[PET-OMat-S (machine-learned potential)] Ga6Al2In4As3Sb9 [Cm]: cell volume (Z = 2) = 1460 Å³
[PET-OMat-S (machine-learned potential)] AuAgGa2 [Cmcm]: cell volume = 292.6 Å³, number of atoms in the cell = 16
[revPBE] α-CsHF2 [I4/mcm]: cell volume = 326.4 Å³, number of atoms in the cell = 16, volume per atom = 20.40 Å³
[GGA-PBEsol] BaSr5S2Te2Se2 [Pm]: cell volume (Z = 1) = 381.1 Å³, volume per atom = 31.76 Å³
[r²SCAN] Zr2CuSb3 [P-4m2]: cell volume = 133.1 Å³, number of atoms in the cell = 6
[PET-MAD-S 1.6+D3(BJ) (machine-learned potential)] MgCdSTe [Pmm2]: cell volume = 113.3 Å³, number of formula units Z = 1
[SevenNet-0 (machine-learned potential)] HfZrN2 [C2/m]: cell volume = 191.8 Å³, number of atoms in the cell = 16
[r2SCAN+rVV10] In2Se5 [Cc]: cell volume (Z = 4) = 775.9 Å³, volume per atom = 27.71 Å³
[revTPSS] ScZr4Pd5Pt10 [P4/m]: cell volume = 315.8 Å³, number of atoms in the cell = 20
[HSEsol] RbLuHfO4 [Pmc21]: cell volume (Z = 4) = 391.7 Å³, volume per atom = 13.99 Å³
[SevenNet-0 (machine-learned potential)] AuScO3 [C2/c]: cell volume (20 atoms) = 265.1 Å³
[PET-OMat-S (machine-learned potential)] SrMg2Bi2 [P-3m1]: cell volume (5 atoms) = 164.4 Å³, volume per atom = 32.89 Å³
[LDA] Ag7Cd [Cmmm]: cell volume (16 atoms) = 264.1 Å³
[N12] Ir4Mn [R-3m] (remark: not the ground state): cell volume (hexagonal axes) = 202.6 Å³, number of formula units Z = 3
[PET-OMat-S (machine-learned potential)] Hg6S5Se [P31m]: cell volume (Z = 1) = 331.5 Å³
[LDA] tetragonal MgF2: cell volume = 62.52 Å³, number of atoms in the cell = 6